Calculations on RuNi intermetallic (#166) with SevenNet-l3i5 (machine-learned potential) yield a unit-cell volume (hexagonal axes, Z = 3) of 76.03 Å³.
Calculations on tin zinc oxide (Sn5ZnO6) (#25) with PBE+D3(BJ) yield a unit-cell volume (12 atoms) of 209.4 Å³.
Calculations on lead magnesium molybdenum oxide (Pb2MgMoO6) (#87) with PBEsol yield a unit-cell volume of 248.9 Å³ and a number of atoms in the cell of 20.
With r2SCANh, we obtain for titanium technetium sulfide (Ti15TcS32) (#8) a unit-cell volume (Z = 2) of 1889 Å³ and a volume per atom of 19.68 Å³.
With PBEsol, we obtain for Sc2PdAu intermetallic (#123) a unit-cell volume of 290.3 Å³, a number of formula units Z of 4 and a volume per atom of 18.15 Å³.
With SG4, we obtain for Ni3In2Au intermetallic (#191) a unit-cell volume (Z = 1) of 98.08 Å³.
Calculations on BaCdO2 (P3121) with r2SCAN+rVV10 yield a unit-cell volume of 231.7 Å³ and a number of formula units Z of 3.
Calculations on Li2H2Te (#71) with r2SCAN yield a unit-cell volume (Z = 2) of 152.3 Å³.
With r2SCAN+rVV10, we obtain for KMg2BiSe (Cmcm) a unit-cell volume (Z = 4) of 606.4 Å³.
With rev-vdW-DF2, we obtain for tungsten vanadium sulfide (WVS4) (#160) a unit-cell volume (hexagonal axes, 18 atoms) of 313.2 Å³.
Calculations on ordered Sr0.5Ca0.5Hf0.5Zr0.5O3 (#216) with MACE-MPA-0 (machine-learned potential) yield a unit-cell volume of 571.7 Å³ and a number of atoms in the cell of 40.
Calculations on Sc8AsPS4 (#38) with PBEsol yield a unit-cell volume (28 atoms) of 512.4 Å³.